First-principles data

| Formula | Space group | Case | Theory | Result |
|---|---|---|---|---|
| Ga4Te3Se3 | P1 | at 2 GPa | GGA-PBEsol | lowest optical phonon frequency at Γ (imaginary shown as negative) 42.37 cm^-1 |
| Ba4N2HCl | R-3m | - | r²SCAN | lowest optical phonon frequency at Γ (imaginary shown as negative) 25.62 cm^-1; mean clamped-ion dielectric constant 5.278; zero-frequency electronic refractive index (directional average) 2.297 |
| SrCdCu4O6 | Pmm2, No. 25 | under biaxial strain of +1.2% in the (001) plane | GGA-PBEsol | lowest optical phonon frequency at Γ (imaginary shown as negative) 53.78 cm^-1 |
| InGa2Al3As4Sb2 | Cm, No. 8 | uniaxially strained by -3% along [100] | PET-OMAD-S (machine-learned potential) | lowest optical phonon frequency at Γ (imaginary shown as negative) 37.14 cm^-1 |
| Mg2BeSe3 | Cc, No. 9 | - | MACE-MPA-0 (machine-learned potential) | lowest optical phonon frequency at Γ (imaginary shown as negative) 68.97 cm^-1 |
| LiBaGaSb2 | I-4m2, No. 119 | - | GGA-PBEsol | lowest optical phonon frequency at Γ (imaginary shown as negative) 67.60 cm^-1 |
| ZrCu2Sn | Fm-3m | - | PET-MAD-S 1.6 (machine-learned potential) | lowest optical phonon frequency at Γ (imaginary shown as negative) 128.5 cm^-1 |
| TaNiSi | F-43m | +1% biaxial strain in the (001) plane | MACE-MPA-0 (machine-learned potential) | lowest optical phonon frequency at Γ (imaginary shown as negative) 181.1 cm^-1 |
| BSeF | Amm2, No. 38 | - | PBEsol+D3(BJ) | lowest optical phonon frequency at Γ (imaginary shown as negative) 71.73 cm^-1 |
| CaOBr | C2/m | - | MACE-MPA-0+D3(BJ) (machine-learned potential) | lowest optical phonon frequency at Γ (imaginary shown as negative) 62.29 cm^-1 |
| Mg6Ir2Cu | P-3m1, No. 164 | - | GGA-PBEsol | lowest optical phonon frequency at Γ (imaginary shown as negative) 50.92 cm^-1 |
| ReFe2In | Fm-3m, No. 225 | in the MnFe2In lattice | GGA-PBEsol | lowest optical phonon frequency at Γ (imaginary shown as negative) 87.27 cm^-1 |
| Zr3TiV2C6 | P3m1, No. 156 | - | PET-OMAD-S (machine-learned potential) | lowest optical phonon frequency at Γ (imaginary shown as negative) 109.4 cm^-1 |
| Pd4Au3Al | I4/mmm, No. 139 | - | PET-OMat-S (machine-learned potential) | lowest optical phonon frequency at Γ (imaginary shown as negative) 80.56 cm^-1 |
| BaSr2In | I4/mmm, No. 139 | - | GGA-PBEsol | lowest optical phonon frequency at Γ (imaginary shown as negative) 44.91 cm^-1 |
| NiCuSb2 | P-3m1, No. 164 | - | HISS | lowest optical phonon frequency at Γ (imaginary shown as negative) 109.1 cm^-1 |